Calculated properties

Ca$_4$IrSb in C2/c, #15; r2SCAN; d ln M/d ln V: -1.52; bulk modulus of elasticity: 30.6 GPa
CdGeO$_6$Te in P312, #149; r2SCAN; formation enthalpy: -1.44 eV/atom
1L-Mo$_{0.25}$W$_{0.75}$Se$_2$/1L-HfSe$_2$; r2SCAN+rVV10 with HSE06 band edges (remark: this method failed a lab check: barrier for holes); valence band offset E$_v$(HfSe$_2$) − E$_v$(Mo$_{0.25}$W$_{0.75}$Se$_2$): -0.484 eV
Be$_3$Se$_4$Zn in P-43m, #215; r2SCAN; D$_{calc}$: 4.57 g/cm3; energy above the lowest-energy combination of other phases: 25 meV atom⁻¹; cohesive energy of the solid: 3.76 eV/atom
ordered Mg$_{0.5}$Hg$_{0.5}$S in R3m, #160, for T = 300 K; r2SCAN; phonon frequency below which 50% of the heat is carried: 101 cm⁻¹; phonon frequency below which 90% of the heat is carried: 148 cm⁻¹
FeGa$_2$O$_{12}$P$_3$ in C2, #5; r2SCAN+U; V/N: 13.1 A^3/atom
CdCePt in P-62m, #189; r2SCAN; Ce 5d partial density of states at the Fermi level per eV per Ce atom: 1.10; Ce 4f partial density of states at the Fermi level per eV per Ce atom: 1.19; Pt 5d partial density of states at the Fermi level per eV per Pt atom: 0.15; Cd 4d partial density of states at the Fermi level per eV per Cd atom: 0.010
LiPbBiCl6 in P-31c; HSE06; calculated band gap: 3.91 eV
CrO$_6$Sr$_2$Ta in P4/mbm, #127; r2SCAN (remark: not the ground state; doubtful); conduction-band effective mass: 0.50 mₑ
hexagonal barium fluoride; r2SCAN; ab-plane hole mass: 12 mₑ; hole effective mass along [001]: 1.4 mₑ
AgSr in Pnma, #62; r2SCAN; shear modulus G: 14.2 GPa; Young modulus: 36.8 GPa; Poisson ratio: 0.30; D$_{calc}$: 5.14 g/cm3; bulk modulus of elasticity: 30.2 GPa; universal anisotropy index A^U: 0.28; vs expt.: AgSr (orthorhombic, Pnma): density 5.13 g/cm³ (X-ray diffraction)
Al$_4$GeO$_8$ in C2/m, #12; r2SCAN; Al-projected mean phonon frequency: 453 cm⁻¹; Ge-projected mean phonon frequency: 289 cm⁻¹; O-projected mean phonon frequency: 531 cm⁻¹